First-principles data

When Bi3SbTe6 in #6 is calculated with DFT (LDA), the mixing energy relative to Sb2Te3 and Bi2Te3 in the R-3m structure is 1.633 meV/atom.

We ran DFT (r2SCAN) on CuBaAsF in #129 and found that its B0 is 62 GPa.

We ran DFT (r2SCAN) on Li3SeO4F in P-43m and found that its CBM effective mass is 0.73 m_e.

When Fm-3m Pt(111) covered by Im-3m Fe(110) is calculated with r²SCAN+rVV10, the work of separation W_sep is 5.22 J m-2, the shortest nearest-neighbour distance across the interface is 2.37 Å and the Φ(Fe) − Φ(Pt) is -0.776 eV.

When Cs3Cr2Cl9 in P63/mmc is calculated with r²SCAN+U+rVV10, the root-mean-square displacement of cesium along the c axis at 298 K is 0.158 Å, the root-mean-square displacement of cesium perpendicular to the c axis at 298 K is 0.148 Å, the root-mean-square displacement of chromium along the c axis at 298 K is 0.125 Å, the root-mean-square displacement of chromium perpendicular to the c axis at 298 K is 0.122 Å, the root-mean-square displacement of chlorine along the c axis at 298 K is 0.146 Å and the root-mean-square displacement of chlorine perpendicular to the c axis at 298 K is 0.143 Å.

When NbGe2 (niobium digermanide) in #70 is calculated with DFT-PBEsol, the lowest zone-center optical phonon frequency (negative if imaginary) is 100.1 1/cm.

When AuMo2C in #160 is calculated with r²SCAN+SOC, the cell volume per atom is 13.8 Å³/atom.

We ran DFT (r2SCAN) on Pt2Mo in #71 and found that its ρ is 17.81 g/cm³, its energy relative to the most stable decomposition products is -70 meV/atom, its E_coh is 6.05 eV atom⁻¹ and its density of states at the Fermi energy is 0.60 per eV per atom.

When FrPd2Cl8 in P2/m is calculated with r²SCAN+rVV10, the bandwidth of hyperbolic dispersion is 1.26 eV and the mean imaginary dielectric constant ε₂ due to interband transitions at wavelengths of 800 to 2500 nm is 1.7.

We ran DFT (r2SCAN) on Mo4Nb3Ti4 in #12 and found that its DOS at the Fermi level is 1.06 per eV per atom.

We ran DFT (r2SCAN) on RhNi4Fe3 in #51 and found that its saturation magnetic polarisation Js is 1.58 T and its spin polarization at EF is -58 %.

We ran DFT (r2SCAN) on IrZr6N4 in #63 and found that its Drude plasma frequency is 3.40 eV, its Fermi-surface rms average of vF is 4.09 ×10⁵ m/s, its ρ0λ product is 18.7 ×10⁻¹⁶ Ω m², its ħω_p,min is 2.24 eV, its maximum plasma energy ħω_p is 4.01 eV and its electrical resistivity times electron mean free path (ρ·λ) for transport along the best axis is 14.6 ×10⁻¹⁶ Ω m².

When NpPa3Cs2O12 in #166 is calculated with DFT (r2SCAN), the electric field gradient Vzz at Np is 9.62 ×10²¹ V/m² and the Np-site field-gradient asymmetry parameter is 0.00.

When Pb4Na15 in #220 is calculated with DFT (r2SCAN), the absorption cross section per unit volume of a small sphere in water from 400 to 700 nm is 25 μm²/μm³ and the absorption cross section per unit volume of a small sphere in water from 700 to 1350 nm is 5.0 μm²/μm³.

When ZnBaLi4 in #65 is calculated with DFT (r2SCAN) (remark: the magnetic order is undecided), the maximum on-site magnetic moment is 0.06 μ_B, the saturation magnetic polarisation Js is 0.02 T and the unsigned degree of spin polarisation at EF is 4 %.

We ran r²SCAN+rVV10 on CaLi2GeCl6 in #15 and found that its hull distance is 43 meV/atom, its E_coh is 3.68 eV atom⁻¹ and its ρ is 2.32 g/cm³.

We ran hybrid DFT (HSE06) on C16H24B2P2 in P-1 and found that its calculated bandgap is 5.00 eV.

When a neutral Cs vacancy (11-fold site) in Cs2Sb in Pnma (48-atom cell, Cs-rich) is calculated with r²SCAN+rVV10, the E_form is 1.28 eV.

We ran HSE06+SOC on mobile holes (h⁺) in In2CuAgS4 in #121 and found that its peak relaxation-time-normalized power factor at room temperature with S at least 100 μV K⁻¹ in absolute value is 13 ×10¹⁰ W/(m K² s).

We ran r²SCAN+rVV10 on R-3m RbDyO2(0001) covered by P63mc PbI2(0001) [4H polytype] and found that its work of separation W_sep is 0.194 J m-2, its shortest nearest-neighbour distance across the interface is 3.67 Å and its interface dipole potential step ΔV is 2.03 eV.

When Sr4Sb2O in #11 is calculated with r²SCAN+rVV10 shifted to the HSE06 gap, the 589 nm index of refraction with vibration direction nearly normal to (001) is 3.27, the refractive index for 589 nm light polarised parallel to the b-axis is 3.36 and the real part of the refractive index at 589 nm with the electric field 8° off the a axis is 3.49.

When Li3Sb (lithium antimonide) in #225 is calculated with DFT-PBEsol, the enthalpy of formation is -0.65 eV atom⁻¹.

When Sb4Te3Se3 in #8 is calculated with r²SCAN+rVV10, the net magnetization is 0.00 μB/atom.

We ran r²SCAN+rVV10 on R-3c LaAlO3(0001) covered by P63/mmc Zn(0001) (remark: this method failed a lab check: work of separation) and found that its work of separation W_sep is 0.608 J m-2.